Calculated properties

nickel boride NiB (space group Cmcm, orthorhombic)
functional: BEEF-vdW
cell volume: 65.20 Å³
number of formula units Z: 4

L21 Co2TiGa
functional: DFT (r2SCAN)
volume of the unit cell: 196.8 Å³
number of formula units Z: 4

rock-salt KBr (space group Fm-3m)
functional: SCAN
unit cell volume: 284.4 Å³
number of formula units Z: 4

C20H14OS (space group P21/m)
functional: r2SCAN+rVV10
cell volume: 699.8 Å³
number of formula units Z: 2

Cu (space group I4/mmm, tetragonal)
functional: GFN1-xTB (tight binding)
unit cell volume (2 atoms): 28.27 Å³

CoPd3GeSi3 (space group Pm, monoclinic)
functional: DFT-PBE
volume of the conventional unit cell: 116.3 Å³
number of atoms in the cell: 8

yttrium copper silicide Y3Cu4Si4 (space group Immm, orthorhombic)
functional: DFT (r2SCAN)
unit cell volume (22 atoms): 368.3 Å³

ordered NbSe0.5S1.5 (space group P-3m1, trigonal)
functional: r2SCAN+D3(BJ)
cell volume: 240.3 Å³
number of atoms in the cell: 12

tin titanium nitride SnTiN2 (space group R-3m, rhombohedral)
functional: SevenNet-l3i5 (machine-learned potential)
unit cell volume (hexagonal axes, 12 atoms): 150.8 Å³

Sr2Mn3PN3 (space group Imm2, orthorhombic)
functional: DFT (r2SCAN)
unit cell volume (Z = 4): 589.0 Å³

Ir4Ga intermetallic (space group I4/mmm, tetragonal)
functional: DFT-PBEsol
cell volume (10 atoms): 139.8 Å³
volume per atom: 13.98 Å³

calcium iodide CaI2 (space group R-3m, rhombohedral)
functional: r2SCAN+rVV10
unit cell volume (hexagonal axes, 9 atoms): 363.9 Å³

LaZrNbO6 (space group P312)
functional: DFT (LDA)
unit cell volume (9 atoms): 124.5 Å³

titanium indium gallium nitride Ti6InGaN2 (space group Fm-3m, cubic)
functional: DFT (r2SCAN)
cell volume V: 567.1 Å³
number of formula units Z: 4

magnesium gallium aluminum oxide Mg3GaAlO6 (space group R3m, rhombohedral)
functional: DFT-PBE
cell volume (hexagonal axes, 33 atoms): 368.6 Å³

Hf2CSb2 (space group P-3m1, trigonal)
functional: r2SCAN+rVV10
unit-cell volume (Z = 1): 103.9 Å³

Pd7Au intermetallic (space group Fm-3m, cubic)
functional: WC
unit cell volume (Z = 4): 480.5 Å³
volume per atom: 15.01 Å³

YbB2 (space group P6/mmm)
functional: DFT (r2SCAN)
volume of the unit cell: 34.68 Å³
number of formula units Z: 1

Mo3PtS7Te (space group P3m1, trigonal)
functional: r2SCAN+D3(BJ)
volume of the unit cell (12 atoms): 229.2 Å³

lead selenide PbSe (space group Cmcm, orthorhombic)
functional: DFT (LDA)
cell volume: 212.6 Å³
number of atoms in the cell: 8

W3Pt6CoCu2 intermetallic (space group Cmmm, orthorhombic)
functional: HISS
volume of the conventional unit cell (Z = 2): 343.5 Å³

yttrium aluminum nitride YAlN2 (space group R3m, rhombohedral)
functional: DFT-PBE
unit cell volume (hexagonal axes): 173.1 Å³
number of atoms in the cell: 12

Y3AlS6 (space group Cmc21)
functional: r2SCAN+rVV10
cell volume V: 903.6 Å³
number of atoms in the cell: 40
volume per atom: 22.59 Å³

barium strontium rhodium arsenide BaSrRh4As4 (space group Cmmm, orthorhombic)
functional: DFT (r2SCAN)
cell volume: 414.8 Å³
number of formula units Z: 2

AgIn (space group Pm-3m)
functional: DFT-PBEsol
unit cell volume: 40.07 Å³
number of atoms in the cell: 2
volume per atom: 20.03 Å³

cadmium bismuth oxide Cd4Bi2O (space group I4/mmm, tetragonal)
functional: DFT-PBEsol
volume of the conventional unit cell (Z = 2): 322.6 Å³
volume per atom: 23.04 Å³

Mg3Ir3CuGa2 intermetallic (space group P-62m, hexagonal)
functional: DFT (r2SCAN)
conventional cell volume: 130.2 Å³
number of atoms in the cell: 9

potassium magnesium iodide K2MgI4 (space group Cmmm, orthorhombic)
functional: hybrid DFT (HSE06)
unit cell volume: 658.8 Å³
number of atoms in the cell: 14

TiTaMo5 intermetallic (space group Fmm2, orthorhombic)
functional: EAM (force field)
unit-cell volume (28 atoms): 452.2 Å³

CuAl intermetallic (space group R-3m, rhombohedral)
functional: N12
volume of the conventional unit cell (hexagonal axes): 80.62 Å³
number of formula units Z: 3
volume per atom: 13.44 Å³

α-GeTe (space group R3m, rhombohedral)
functional: DFT-PBEsol
conventional cell volume (hexagonal axes, Z = 3): 157.4 Å³

Sc2Pt2Sn (space group C2/c)
functional: DFT (r2SCAN)
unit cell volume: 384.6 Å³
number of formula units Z: 4